DFT results

La2BiInO7 (Imma) (at 300 K) was studied in r2SCAN, where its 50% quantile of the κ_L-weighted phonon frequency distribution equals 45 cm^-1 and its 90% quantile of the κ_L-weighted phonon frequency distribution equals 125 cm^-1. orthorhombic Li4GeO4 (Cmcm, No. 63) was studied in PBEsol, where its ΔE_f equals -2.07 eV per atom. CsMgI3 (P63/mmc) was studied in r2SCAN+rVV10, where its electron eff. mass (ab plane) equals 0.56 m₀ and its effective mass of electrons along the crystallographic c axis equals 0.50 m₀. Within r2SCAN, Tb on AlGaSb2(110) is found to have a γ_int of -2.21 J/m^2. Within HSEsol+SOC, a tetragonal LaIrSbO(100) slab (P4/nmm, No. 129) (10.5 Å film) is found to have a calculated energy band gap of 0.00 eV. Eu2ScSbO6 (Fm-3m) was studied in r2SCAN, where its energy above hull (E_hull) equals 84 meV/atom, its cohesive energy equals 5.69 eV per atom, its density equals 7.19 g/cm3 and its formation enthalpy with spin-orbit coupling equals -2.882 eV per atom. Within r2SCAN+rVV10, monoclinic Rb2AgAs3Se6 (P21/c, No. 14) is found to have an energy above hull (E_hull) of 0.0 meV/atom, a cohesive energy of 3.06 eV per atom and a density of 4.64 g/cm3. Within r2SCAN, LiMnSb (P4/nmm) is found to have a B/G of 1.50, a longitudinal sound velocity v_L of 3.98 km/s, a shear wave velocity of 2.36 km/s, an average sound speed v_avg of 2.62 km/s, a Debye temp. of 276 K and a minimum lattice thermal conductivity of 0.61 W/(m·K). Within r2SCAN, HfIrPd2 (P4/mmm) is found to have an unscreened Drude plasma frequency ħω_p of 4.55 eV, a lowest bare plasma energy over all polarisations of 4.19 eV, an energy of the lowest-lying plasmon of 9.60 eV, a total solar absorptance of an opaque surface of 45 %, a T_vis of a 10 nm film of 15 % and a hyperbolic spectral bandwidth Δ(ħω) of 0.00 eV. Within r2SCAN, orthorhombic Mn3Zn (Cmcm, No. 63) is found to have an E(lowest non-FM order) − E(FM) of -132 meV per magnetic atom. The point defect Va_O in monoclinic PbTi2O6 (C2/m, No. 12) (site 4i at 0.35 0 0.89) was studied in r2SCAN with HSE06 band edges (remark: further charges may be stable), where its trap level E_t − E_v (+2/+1) equals 2.19 eV, its trap depth E_c − E_t (+2/+1) equals 0.04 eV and its trap depth E_c − E_t (+1/0) equals 0.01 eV. rhombohedral RbTl2VCl6 (R-3, No. 148) was studied in HSE06, where its max abs(m) in V atomic spheres equals 1.75 Bohr magnetons. Ni2In (Cmcm) was studied in r2SCAN, where its ΔE_f equals -0.04 eV per atom. Within PBEsol, tetragonal Na4Be4AsP3 (I4mm, No. 107) (at 6 GPa) is found to have a calculated minimum direct energy gap of 1.478 eV. Within r2SCAN, tetragonal Cr3NiPt12 (P4/mmm, No. 123) is found to have a modulus of the Cr atomic spin moment with SO coupling of 3.19 Bohr magnetons and a modulus of the Ni atomic spin moment with SO coupling of 0.99 Bohr magnetons. Within r2SCAN, tetragonal SrCdW2O8 (I-4, No. 82) is found to have a ΔE_f of -2.45 eV per atom.